Q: What does r2SCAN give for tetragonal ThScCBi (No. 129)?
A: The shortest Th–C bond length is 2.26 angstrom, the shortest Sc–C bond length is 2.36 angstrom and the shortest Th–Bi bond length is 3.20 angstrom.

Q: What does r2SCAN+SOC give for monoclinic Rb2BiF7 (No. 15)?
A: The SOC-induced valence-band spin splitting is 0.00 meV, the coefficient α of the SOC-induced valence-band spin splitting is 0.00 eV Å, the conduction-electron spin splitting is 0.00 meV and the conduction-band spin-splitting constant α is 0.00 eV Å.

Q: What does r2SCAN give for a (001)-oriented surface of tetragonal YMgSn2 (No. 121)?
A: The surface energy γ is 0.8 J m⁻².

Task: estimate the r2SCAN result for tetragonal K3MgH5 (No. 140).
Answer: electron effective mass m* 0.85 m0

Q: What does r2SCAN and PBEsol+U give for tetragonal Ba6Fe8S15 (No. 87)?
A: The band center of the strongest IR absorption is 254 cm^-1, the intensity of the strongest IR band is 2409 km/mol, the total infrared intensity is 9892 km/mol and the highest infrared-active longitudinal optical mode frequency is 386 cm^-1.

Task: estimate the r2SCAN+rVV10 result for P-3m1 HfTe2(0001) on Pnma NiSi(001).
Answer: work of interfacial separation 0.640 J m⁻², shortest interatomic distance across the interface 2.62 angstrom and work function difference (HfTe2 minus NiSi) 0.207 eV

Task: estimate the r2SCAN with HSE06 band edges result for a N substitutional on O (NO) in monoclinic Nb2O2(Se2O5)(SeO3)2 (No. 7) (Wyckoff position 2a at (0.18, 0.01, 0.05), chemical potentials most favourable to the defect).
Answer: defect formation energy at mid-gap 3.69 eV

Task: estimate the r2SCAN result for cubic LaYGaAl (No. 216).
Answer: La 5d electron count per atom (filled states) 2.5, normalized first moment of the occupied La 5d projected density of states about EF -2.16 eV, La 4f electron count per atom (filled states) 0.2, normalized first moment of the occupied La 4f projected density of states about EF -1.08 eV, Y 4d electron count per atom (filled states) 1.9 and normalized first moment of the occupied Y 4d projected density of states about EF -1.88 eV

Task: estimate the r2SCAN result for HfPd14Al (P4/mmm).
Answer: volume-normalised absorption cross-section of a small spherical particle in water over 400–700 nm 16 μm²/μm³ and volume-normalised absorption cross-section of a small spherical particle in water over 700–1350 nm 4.3 μm²/μm³

Q: What does LDA (VWN) give for tetragonal ScCo2Ga2 (No. 139)?
A: The average DOS within approximately ±0.2 eV of the Fermi level is 0.664 states/eV per atom.

Q: What does PBEsol give for TiRh4Al3 (P4/mmm)?
A: The lowest zone-center optical phonon frequency (negative if imaginary) is 133.1 cm^-1, the phonon-limited basal-plane resistivity at room temperature is 19.86 micro-ohm cm, the phonon resistivity ρph parallel to c at room temperature is 16.99 micro-ohm cm, the electron-phonon coupling constant λ is 0.292 and the electronic MFP λe (T = 300 K) is 10.76 nm.

Task: estimate the r2SCAN+rVV10 result for rhombohedral Tl6WCl12 (No. 148).
Answer: calculated E_gap 0.6 eV

Q: What does r2SCAN+U give for cubic ZnMo2O4 (No. 227)?
A: The C11 is 234 GPa, the C12 is 137 GPa and the C44 is 38.1 GPa.

Q: What does r2SCAN+rVV10 give for NdS2(100)/AgCl(100)?
A: The work of interfacial separation is 0.932 J m⁻², the shortest interatomic distance across the interface is 2.57 angstrom and the interface dipole barrier is 0.222 eV.

Q: What does HSE06 give for an O self-interstitial (O(i)) in monoclinic BaGa2Ge2O8 (No. 14)?
A: The (-1/-2) defect level above the top of the valence band is 3.54 eV and the (-1/-2) defect level below the bottom of the conduction band is 1.78 eV.

Task: estimate the r2SCAN+U result for monoclinic Y2CoPtO6 (No. 14).
Answer: saturation magnetisation μ_0M_s 0.30 T